Computed values

We ran r2SCAN+rVV10 on a LiBr(100) [Fm-3m]/Ge(100) [Fd-3m] junction and found that its work of interfacial separation is 0.392 J/m2, its shortest interfacial contact distance is 2.88 Å and its interfacial dipole energy is -0.622 eV.
When a Lu(10-10) [P63/mmc]/CaS(100) [Fm-3m] junction is calculated with r2SCAN+rVV10 (remark: this method failed a lab check: work of separation), the work of interfacial separation is 0.840 J/m2.
When a XeF2(101) [I4/mmm]/GaN(100) [F-43m] junction, coincidence cell 2 is calculated with r2SCAN+rVV10, the work of interfacial separation is 1.85 J/m2, the shortest interfacial contact distance is 1.73 Å and the interfacial dipole energy is 1.55 eV.
We ran r2SCAN+rVV10 on an IrF3(10-14) [R-3c]/AlSb(110) [F-43m] junction and found that its work of interfacial separation is 2.67 J/m2, its shortest interfacial contact distance is 1.77 Å and its interfacial dipole energy is 1.69 eV.
When a Ge2Sb2Te5(0001) [P-3m1]/BaF2(111) [Fm-3m] junction is calculated with r2SCAN+rVV10, the work of interfacial separation is 0.301 J/m2, the shortest interfacial contact distance is 3.50 Å and the interfacial dipole energy is 0.0881 eV.
We ran r2SCAN+rVV10 on P2/c InTaO4(110) on Pbcn MgTe2O5(001) and found that its work of interfacial separation is 0.78 J/m2, its shortest interfacial contact distance is 2.09 Å and its interfacial dipole energy is 0.95 eV.
When P212121 KAs(001) on P42/mnm MgF2(100) is calculated with r2SCAN+rVV10, the work of interfacial separation is 0.289 J/m2, the shortest interfacial contact distance is 2.45 Å and the interfacial dipole energy is -1.36 eV.
When P63/mmc InSe(0001) on R-3m Sr3P2O8(0001) is calculated with r2SCAN+rVV10, the work of interfacial separation is 0.264 J/m2, the shortest interfacial contact distance is 3.26 Å and the interfacial dipole energy is 0.348 eV.
When a Nb(110) [Im-3m]/MgF2(100) [P42/mnm] junction, coincidence cell 2 is calculated with r2SCAN+rVV10 (remark: this method failed a lab check: work of separation), the work of interfacial separation is 0.673 J/m2.
We ran r2SCAN+rVV10 on the interface between Ni(111) and BaF2(111) (fluorite type) (remark: this method failed a lab check: a work of adhesion's change between two substrates) and found that its work of separation (WoS) is 0.580 J/m2, its metal–substrate work of adhesion W_a (not exceeding 2σ_metal) is 0.585 J/m2 and its equilibrium contact angle is 140 deg.
When a Sn(110) [I41/amd]/HfO2(101) [P42/nmc] junction is calculated with r2SCAN+rVV10 (remark: this method failed a lab check: work of separation), the work of interfacial separation is 0.55 J/m2.
When the interface between Na(110) and TiSi2(010) (C54 structure) is calculated with r2SCAN+rVV10, the work of separation (WoS) is 1.19 J/m2, the metal–substrate work of adhesion W_a (not exceeding 2σ_metal) is 0.53 J/m2, the equilibrium contact angle is 0 deg and the separation between the metal and substrate slabs is 1.98 Å.